Calculated properties

MoRu6Al5 (space group Immm)
functional: r²SCAN
formation energy: -0.66 eV per atom

RuNb₆Ta (space group No. 139), 99Ru Mössbauer resonance
functional: r²SCAN
Ru isomer shift relative to Ru metal: 0.04 mm/s
quadrupolar coupling constant at the Ru nucleus: 0.12 mm/s
EFG tensor eigenvalue Vzz for Ru: 1.59 ×10²¹ V/m²
EFG asymmetry parameter η at the Ru site: 0.00

Sn₂Pd₂IrOsHf₄AsTe(112̄0) surface (space group No. 160)
functional: r²SCAN
surface energy γ: 1.71 J m-2

PtNiZr₄ (space group No. 97)
functional: r²SCAN
DOS at EF with SOC: 1.00 per eV per atom
cohesive energy with SOC: 5.92 eV per atom

NpLi₂Rb₂Te₄ (space group No. 12)
functional: r2SCAN+rVV10
EFG tensor eigenvalue Vzz for Rb: -1.38 ×10²¹ V/m²
EFG asymmetry parameter η at the Rb site: 0.02
magnitude of the Rb quadrupole coupling constant: 4.46 MHz
position of the highest-frequency peak in the rubidium NQR spectrum: 2.23 MHz
EFG tensor eigenvalue Vzz for Li: -0.027 ×10²¹ V/m²
EFG asymmetry parameter η at the Li site: 0.26

Pnma Ca2Ge(100) on R-3c Ga2O3(0001)
functional: r2SCAN+rVV10 with HSE06 band edges
ΔEv (film relative to the substrate): 3.57 eV
ΔEc (film relative to the substrate): -0.37 eV

AgBS₂ (space group No. 161)
functional: r²SCAN
remark: signs depend on the cell's orientation
linear electrooptic coefficient r22 (electronic only): -2.14 pm/V
linear electrooptic coefficient r51 (electronic only): 1.74 pm/V
linear electrooptic coefficient r13 (electronic only): 1.23 pm/V
linear electrooptic coefficient r33 (electronic only): 0.57 pm/V

platinum(II) bromide (space group No. 166)
functional: r2SCAN+rVV10
average Bader volume per Pt atom: 21.0 Å^3
average Bader volume per Br atom: 30.0 Å^3

ordered Cd₀.₂₅Hg₀.₇₅Te (space group No. 25)
functional: PBE0
computed lowest direct band-gap energy E_dir: 0.823 eV

Ir₃O₅ (space group No. 31)
functional: r²SCAN
theoretical density: 12.03 g cm⁻³
energy above the convex hull of competing phases: 177 meV per atom
energy of cohesion: 5.16 eV per atom
electronic DOS g(EF): 0.44 per eV per atom

Ta₃S₂ (space group No. 139)
functional: r2SCAN+rVV10
remark: metallic, and in good metals electrons carry most of the heat
B/G ratio: 1.28
longitudinal sound velocity vL: 3.78 km/s
vt: 2.34 km/s
mean sound speed: 2.58 km/s
TD: 297 K
glass limit of κ_lat: 0.70 W/(m·K)

magnesium sulfide (space group No. 160), at 600 kelvin
functional: r²SCAN
cutoff frequency for 50% of the phonon heat transport in 100 nm grains: 113 cm-1
cutoff frequency for 90% of the phonon heat transport in 100 nm grains: 213 cm-1